First-principles data

a photodiode's simulation (drift-diffusion, with HSE06's gap and AMSET on r2SCAN's bands) run on Sr2LaAlGe2O9 (C2/c) (remark: for evenly absorbed light, since the calculation absorbs none) finished: photodiode 3 dB bandwidth = 0.05 GHz, saturation photocurrent density = 11.6 A/cm²
r2SCAN+rVV10 run on Rb2Se3 (Cmc2_1) finished: ΔE_f = -0.97 eV atom⁻¹
r2SCAN+rVV10 run on Y2BiSb (R-3m) finished: antimony electric field gradient (EFG) asymmetry parameter = 0.00, modulus of the antimony nuclear quadrupole coupling e²Qq/h = 5.10 MHz, highest Sb NQR frequency = 1.53 MHz
GGA-PBEsol run on Sc5AgS8 (F-43m), biaxially strained by -0.5% in the (111) plane finished: strain energy = 0.416 meV/atom, mean in-plane normal stress in the tension-positive convention = -0.557 GPa
r²SCAN run on Sc4Co3Au (P4/mmm) finished: Sc–Co nearest-neighbor distance = 2.69 angstrom, Sc–Au nearest-neighbor distance = 2.93 angstrom
r²SCAN run on WNiIr (Imm2) finished: CIELAB lightness L* = 82, redness (a*) = 1, CIELAB b* = 2, colour coordinate C* (CIELAB) = 2
r2SCAN+SOC run on ε-Ag3Sn finished: electronic DOS in a window of about ±0.2 eV centered on the Fermi energy = 0.252 states/eV per atom
GGA-PBEsol run on MgHfPtPd (F-43m) finished: B_0 = 157 GPa
HSE03 run on RbNbAsO5Cl (P4/nmm) finished: computed lowest direct band-gap energy E_dir = 4.711 eV
r²SCAN run on Y2IrAlH12 (I-42d) finished: D_calc = 4.31 g/cm³, energy of cohesion = 3.38 eV atom⁻¹
r2SCAN+U run on La0.875Y0.125VO3 (P2_1/c), random substitutional alloy finished: ΔE_f = -3.26 eV atom⁻¹
r²SCAN run on Sr2MgPt3Sb4 (P-4m2) finished: unscreened Drude ħω_p = 3.75 eV, smallest principal Drude plasma energy ħω_p = 2.66 eV, lowest plasmon frequency = 13.75 eV, solar absorptivity of the opaque material = 49 %, daylight transmission at 10 nm thickness = 43 %, hyperbolic spectral bandwidth Δ(ħω) = 0.00 eV
r²SCAN run on SrY3Ge4 (Pmmn) finished: D_calc = 5.55 g/cm³, E_hull (compound itself excluded from the hull) = 28 meV/atom, energy of cohesion = 4.59 eV atom⁻¹, total DOS at the Fermi energy = 0.42 per eV per atom
r²SCAN run on Ca2IrPd3Sn4 (P-4m2) finished: Pd–Sn nearest-neighbor distance = 2.61 angstrom, Ir–Sn nearest-neighbor distance = 2.64 angstrom, Ca–Pd nearest-neighbor distance = 3.36 angstrom
r²SCAN run on Pb4SnS3Se2 (I4/mmm) finished: atomic volume = 27.5 Å3/atom
r2SCAN+rVV10 run on Cs2PtPo2 (Immm) finished: atomic volume = 39.9 Å3/atom